Compound, Space group, System, Method, Remark, Result
Sc2Pd2PBiO2, "P4mm, #99", -, r2SCAN, -, lowest ω_opt(Γ) (< 0 if imaginary) 22.72 cm⁻¹
Ti3AuAl2, P4/mmm, -, optPBE-vdW, -, lowest ω_opt(Γ) (< 0 if imaginary) 84.21 cm⁻¹
Y3ScO, "Pm-3m, #221", -, PBEsol, -, lowest ω_opt(Γ) (< 0 if imaginary) 142.1 cm⁻¹; EPC constant λ 0.775; electronic mean free path ℓ at 300 K 2.504 nm
NiSe2 (nickel diselenide), "P-3m1, #164", "under biaxial strain of +2.4% in the (0001) plane, other dimensions fixed", HSE06+D3(BJ), -, lowest ω_opt(Γ) (< 0 if imaginary) 128.8 cm⁻¹
InGaSc4N6, "Cm, #8", -, r2SCAN, -, lowest ω_opt(Γ) (< 0 if imaginary) 116.0 cm⁻¹; average high-frequency dielectric constant 6.550; long-wavelength refractive index n_∞ averaged over polarisation directions 2.559
RbTaSCl4, "C2, #5", (010)-plane biaxial strain: -1%, r2SCAN, -, lowest ω_opt(Γ) (< 0 if imaginary) 45.56 cm⁻¹; average high-frequency dielectric constant 3.243; long-wavelength refractive index n_∞ averaged over polarisation directions 1.801
PdCu2Ga, "P4/mmm, #123", -, PBEsol, "doubtful: differences from other cells or methods may come from unequal k-meshes, smearings or other settings", lowest ω_opt(Γ) (< 0 if imaginary) 130.2 cm⁻¹
2H-niobium disulfide, -, -, rev-vdW-DF2, -, lowest ω_opt(Γ) (< 0 if imaginary) 30.87 cm⁻¹
NbPd2, Immm, at 4 GPa, HSE06, -, lowest ω_opt(Γ) (< 0 if imaginary) 139.9 cm⁻¹
Mo2P3, "P-6m2, #187", (0001)-plane biaxial strain: +2.25%, HISS, -, lowest ω_opt(Γ) (< 0 if imaginary) 153.0 cm⁻¹
ordered In0.8Ga0.2As, "Imm2, #44", -, PBEsol, -, lowest ω_opt(Γ) (< 0 if imaginary) 44.52 cm⁻¹
Ta4Rh3, "P6/mmm, #191", -, PBEsol, -, lowest ω_opt(Γ) (< 0 if imaginary) 83.10 cm⁻¹; phonon-induced electrical resistivity parallel to the basal plane at 300 K 44.68 μΩ-cm; phonon-limited resistivity along the c axis at 300 K 25.88 μΩ-cm; EPC constant λ 0.540; electronic mean free path ℓ at 300 K 4.400 nm
RbH2I, "Pmmn, #59", -, r2SCAN, doubtful: two programs disagree under PBEsol, lowest ω_opt(Γ) (< 0 if imaginary) -143.3 cm⁻¹
Si2Te, "Cmcm, #63", under 4 GPa, rVV10, -, lowest ω_opt(Γ) (< 0 if imaginary) 27.21 cm⁻¹
CsBeAs, "P6_3/mmc, #194", -, r2SCAN, -, lowest ω_opt(Γ) (< 0 if imaginary) 41.80 cm⁻¹
LiRhPdZn, "F-43m, #216", -, WC, -, lowest ω_opt(Γ) (< 0 if imaginary) 162.4 cm⁻¹
SrMgCu2Si2, "P-3m1, #164", -, PET-OMat-S (machine-learned potential), -, lowest ω_opt(Γ) (< 0 if imaginary) 96.73 cm⁻¹
AgGeP, "R3m, #160", -, SOGGA, -, lowest ω_opt(Γ) (< 0 if imaginary) 61.80 cm⁻¹
Al6MoWCo4, "I4/mmm, #139", -, PET-OMat-S (machine-learned potential), -, lowest ω_opt(Γ) (< 0 if imaginary) 97.31 cm⁻¹
cotunnite-type magnesium hydride, -, -, r2SCAN, -, lowest ω_opt(Γ) (< 0 if imaginary) 130.1 cm⁻¹
ZrNi6Al, "P4/mmm, #123", (110)-plane biaxial strain: +3%, r2SCAN, -, lowest ω_opt(Γ) (< 0 if imaginary) 128.1 cm⁻¹
CaZn2GaAl, "I-4m2, #119", -, PET-OMAD-S (machine-learned potential), -, lowest ω_opt(Γ) (< 0 if imaginary) 107.6 cm⁻¹
Cs2TlVSe4, "I-42m, #121", under 1 GPa, r2SCAN, -, lowest ω_opt(Γ) (< 0 if imaginary) 32.20 cm⁻¹; average high-frequency dielectric constant 5.454; long-wavelength refractive index n_∞ averaged over polarisation directions 2.335
BaSrPt2Ge6, Amm2, "-1.5% uniaxial strain along [001], other dimensions held", PBEsol, -, lowest ω_opt(Γ) (< 0 if imaginary) 82.95 cm⁻¹